Computed values

orthorhombic SrCaHf2O6 (Imm2, orthorhombic) / DFT-LDA / unit cell volume (20 atoms): 254.5 Å³
tetragonal Zn2SnSiSb4 (I-4, tetragonal) / MS-B86bl / unit cell volume: 476.2 Å³ / number of formula units Z: 2
K2NaInF6 (Fm-3m) / r2SCAN meta-GGA / unit cell volume: 622.8 Å³ / number of formula units Z: 4
SrZrO3 (Pnma) / rigid-ion Morse (force field) / unit cell volume: 280.5 Å³ / number of atoms in the cell: 20